Calculated properties

## W2CoAl3 [R-3m], -3% biaxial strain in the (0001) plane
LAK results
DOS near EF (about ±0.2 eV): 0.261 states/eV per atom

## hexagonal BaAsN [P-6m2, #187]
r2SCAN+rVV10 results
hull distance: 27 meV atom⁻¹
energy of cohesion: 4.24 eV per atom
volumetric mass density: 4.82 g cm⁻³

## La8RuIrPt2 [P2/m]
DFT-r2SCAN results
ΔHf: -0.67 eV per atom

## PdSn4/GaN(000-1) metal-semiconductor junction
DFT-r2SCAN results
specific interface energy γi: 1.18 J/m^2

## rhombohedral Y8C3OSe3 [R-3m, #166]
DFT-r2SCAN results
lightness (L*): 64
CIELAB red-green coordinate a*: -3
yellowness (b*): 6
CIELAB chroma: 7

## PdPt5Sb2 [Pbam]
DFT-r2SCAN results
shortest Pt–Sb distance: 2.63 Å
shortest Pd–Pt distance: 2.71 Å

## CuAuF4 [I4/mcm]
DFT-r2SCAN results
absolute local spin moment on Cu including SOC: 0.30 μ_B
absolute local spin moment on Au including SOC: 0.19 μ_B

## tetragonal ordered Cd0.2Hg0.8Te [I-4, #82]
Stillinger-Weber (force field) results
lowest zone-center optical phonon frequency (negative if imaginary): 52.14 cm^-1

## hexagonal In3Sr [P63/mmc, #194]
DFT-r2SCAN results
pressure derivative of the highest mode frequency: 5.9 cm-1/GPa
Gruneisen parameter of the highest phonon mode: 1.20
minimum mode Grüneisen parameter for frequencies at or above 50 cm-1: -0.4
bulk modulus (K): 28 GPa

## monoclinic Al9Ni3Zr2 [C2/c, #15]
DFT-r2SCAN results
shortest Ni–Al distance: 2.40 Å
shortest Zr–Al distance: 2.87 Å

## KNa2Sb [Fm-3m]
r2SCAN+rVV10 results
bulk modulus: 22 GPa

## monoclinic GaCoY2 [P21/m, #11]
DFT-r2SCAN results
magnitude of CQ(Ga): 18.6 MHz
highest Ga NQR frequency: 9.65 MHz

## trigonal Cu3FeC6N6 [P-31m, #162]
DFT-PBEsol results
remark: without LO-TO splitting
highest-frequency Γ mode without LO–TO splitting: 2167 cm^-1

## rhombohedral Ag2Pd15Y2 [R-3m, #166]
DFT-r2SCAN results
D(EF): 0.95 per eV per atom

## polar orthorhombic zirconium dioxide, Nb_Zr center
r2SCAN with HSE06 band edges results
zero-phonon line energy E_ZPL for capture of a hole by the defect with charge 0: 3.84 eV
Franck–Condon shift for hole capture at charge 0: 0.88 eV
mean phonon energy of the q → q + 1 hole-capture transition with q = 0: 75 meV
lower bound to the Huang-Rhys S factor for hole capture at a centre in charge state 0: 11.7
vertical emission energy for radiative hole capture by the 0 state: 2.96 eV

## triclinic C13H11N3O2S [P-1, #2]
r2SCAN+rVV10 results
average electron effective mass: 6.80 mₑ